With DFT-HSE06, we obtain for a CdCN₂(11-20) slab in R-3m, #166 (t_film = 8.8 Å) a surface energy of 0.5 J/m2. Calculations on an InTlSe₂(0001) slab in R-3m, #166 with r2SCAN+rVV10 (remark: may be polar) yield a surface energy of 0.6 J/m2. Calculations on an YAsS(001) slab in Pnma, #62 (YAsS termination above YAsS) with DFT-r2SCAN yield a surface energy of 1.0 J/m2. With DFT-r2SCAN, we obtain for a Be₂Zr₂Cl(0001) slab in P6₃/mmc, #194 (another termination) a surface energy of 0.7 J/m2. Calculations on an Ag₂Ti₂O₁₀AsP(011) slab in Pna2₁, #33 with r2SCAN+rVV10 (remark: may be polar) yield a surface energy of 1.1 J/m2. Calculations on the (100) surface of Ag2ZnSiTe4 in I-4 with DFT-r2SCAN (remark: perhaps lowered by a distortion) yield a surface energy of 0.4 J/m2. Calculations on a Pd₉As₈(210) slab in Fm-3m, #225 with r2SCAN+rVV10 yield a surface energy of 1.0 J/m2. Calculations on a RhRu₄(10-11) slab in P-3m1, #164 (t_film = 9.3 Å) with WC (remark: doubtful: it includes the strain energy of another functional's geometry) yield a surface energy of 3.4 J/m2.